Computed values

NaCl-type yttrium monosulfide was studied in PET-OMat-S (machine-learned potential), where its unit cell volume equals 168.8 Å³ and its number of formula units Z equals 4.

Within PET-MAD-S 1.6 (machine-learned potential), fcc aluminum is found to have a volume of the conventional unit cell of 63.72 Å³ and a number of atoms in the cell of 4.

Within r²SCAN, Ca2NiCd [Cmcm] is found to have a unit cell volume (Z = 4) of 417.4 Å³.

ZrNb5 [P2/m] was studied in PET-OMat-S (machine-learned potential), where its unit cell volume (6 atoms) equals 113.9 Å³ and its volume per atom equals 18.98 Å³.

CaAuSi [Pmma] was studied in PET-OMAD-S (machine-learned potential), where its unit cell volume equals 128.3 Å³ and its number of formula units Z equals 2.

Within r²SCAN, Sc5PdGe2 [Cmcm] is found to have a unit cell volume of 646.4 Å³ and a number of atoms in the cell of 32.

B1 cadmium sulphide was studied in WC, where its cell volume V (8 atoms) equals 158.5 Å³ and its volume per atom equals 19.82 Å³.

PbSiCSn [Cm] was studied in SevenNet-0 (machine-learned potential), where its conventional cell volume (Z = 6) equals 561.8 Å³.

Rb2MoWCl12 [R-3m] was studied in r²SCAN, where its unit cell volume (hexagonal axes) equals 1351 Å³ and its number of atoms in the cell equals 48.

Pt2CuSn [I4/mmm] was studied in r²SCAN, where its volume of the conventional unit cell (8 atoms) equals 124.0 Å³.

AlGaP2O8 [C2] was studied in r2SCAN+rVV10, where its conventional cell volume (24 atoms) equals 322.5 Å³ and its volume per atom equals 13.44 Å³.

t-selenium was studied in SCAN+rVV10 (remark: doubtful: it relaxed to a cell whose proportions differ from the given one's by over 8%), where its unit-cell volume equals 80.70 Å³ and its number of atoms in the cell equals 3.

Ba2Ca3Ag2 [C2/m] was studied in r²SCAN, where its unit cell volume (Z = 2) equals 543.8 Å³.

Within r²SCAN, KCON [R-3c] is found to have a volume of the conventional unit cell (hexagonal axes, Z = 18) of 1020 Å³.

Within SevenNet-0 (machine-learned potential), Ta3Mo2 [R-3m] is found to have a conventional cell volume (hexagonal axes) of 258.3 Å³ and a number of formula units Z of 3.

Within WC, Rb2SrCdAs2 [P-4m2] is found to have a volume of the conventional unit cell (6 atoms) of 193.9 Å³.

Rb2SmScTe4 [R-3m] was studied in r2SCAN+rVV10, where its cell volume (hexagonal axes, Z = 3) equals 867.4 Å³.

Y4PdIn12 [Im-3m] was studied in r²SCAN, where its unit cell volume (Z = 2) equals 819.1 Å³ and its volume per atom equals 24.09 Å³.

Mg3Mn2FePt6 [Cmmm] was studied in MACE-MPA-0 (machine-learned potential) (remark: not the ground state), where its volume of the unit cell equals 365.8 Å³ and its number of atoms in the cell equals 24.

Cr [Im-3m] was studied in GGA-PBEsol, where its volume of the unit cell equals 22.23 Å³ and its number of atoms in the cell equals 2.

In2SiTe [I-42d] was studied in r2SCAN+rVV10, where its volume of the unit cell equals 503.7 Å³, its number of atoms in the cell equals 16 and its volume per atom equals 31.48 Å³.

Within r²SCAN, Mg2AlO2(BO3) [Pbam] is found to have a unit cell volume of 321.8 Å³ and a number of formula units Z of 4.

Ni2Al [Cmc21] was studied in r²SCAN, where its unit-cell volume (Z = 4) equals 139.6 Å³.

Within GGA-PBE, Ba2TlO [Cmme] is found to have a cell volume (Z = 4) of 620.3 Å³.